Formula  Theory  Remark  Result
single-layer GaSe contacted by Au(110)  r²SCAN+rVV10 with HSE06 band edges  this method failed a lab check: a barrier's change between two contacts, against spectra  Schottky barrier Φn 0.809 eV; Schottky barrier Φp 2.179 eV
PdAs2/ZnSe(001) stack  r²SCAN with HSE06 band edges  this method failed its lab check  Schottky barrier Φn 1.60 eV; Schottky barrier Φp 0.69 eV
monolayer GaSe on Sb(0001)  r²SCAN+rVV10 with HSE06 band edges  this method failed a lab check: a barrier's change between two contacts, against spectra  Schottky barrier Φn 0.822 eV; Schottky barrier Φp 2.17 eV
cubic Fe(110)/monoclinic Sc2Si2O7(010) stack  r²SCAN+rVV10 with HSE06 band edges  this method failed a lab check: a barrier's change between two metals on one substrate  Schottky barrier Φn 2.00 eV; Schottky barrier Φp 4.38 eV
Er5Si3/Si(100) stack  r²SCAN with HSE06 band edges  4f levels left out  Schottky barrier Φn 0.238 eV; Schottky barrier Φp 0.881 eV
WIr on ZnS(110)  r²SCAN with HSE06 band edges  this method failed its lab check  Schottky barrier Φn 1.46 eV; Schottky barrier Φp 1.90 eV
orthorhombic Cu3Sn(100)/cubic Mg2Sn(111) stack  r²SCAN+rVV10 with HSE06 band edges  this method failed a lab check: a barrier's change between two metals on one substrate  Schottky barrier Φn -0.07 eV; Schottky barrier Φp 0.11 eV
face-centered cubic Pt(110)/cubic ZnAl2O4(110) stack  r²SCAN+rVV10 with HSE06 band edges  this method failed a lab check: a barrier's change between two metals on one substrate  Schottky barrier Φn 3.01 eV; Schottky barrier Φp 3.03 eV
Y2C on c-BN(110)  r²SCAN with HSE06 band edges  this method failed its lab check  Schottky barrier Φn 2.50 eV; Schottky barrier Φp 3.28 eV
WSi2 on Si(110), with segregated Be  r²SCAN with HSE06 band edges  this method failed its lab check  Schottky barrier Φn 0.59 eV; Schottky barrier Φp 0.53 eV
cubic NiAl(110)/rhombohedral LaSb5O12(10-14) stack  r²SCAN+rVV10 with HSE06 band edges  this method failed a lab check: a barrier's change between two metals on one substrate  Schottky barrier Φn 1.34 eV; Schottky barrier Φp 3.37 eV
Sb(0001) on TiO2-ended SrTiO3(001) (cubic perovskite structure)  r²SCAN+rVV10 with HSE06 band edges  -  Schottky barrier Φn 1.13 eV
RhO2 on Ga2AsSb(001)  r²SCAN with HSE06 band edges  this method failed its lab check  Schottky barrier Φn 0.62 eV; Schottky barrier Φp -0.20 eV
HfB2 on GaSb(110)  r²SCAN with HSE06 band edges  this method failed a lab check: a barrier's change between two contacts on one III–V crystal; this method failed a lab check: a barrier's change between two nitrides or other such compounds on Si or Ge  Schottky barrier Φn 0.38 eV; Schottky barrier Φp 0.15 eV
orthorhombic Mo2C(101)/cotunnite-type BaH2(001) stack  r²SCAN+rVV10 with HSE06 band edges  this method failed a lab check: a barrier's change between two metals on one substrate  Schottky barrier Φn 0.66 eV; Schottky barrier Φp 3.22 eV
single-layer GaTe contacted by RuO2(110)  r²SCAN+rVV10 with HSE06 band edges  this method failed a lab check: a barrier's change between two contacts, against spectra  Schottky barrier Φn 1.40 eV; Schottky barrier Φp 0.723 eV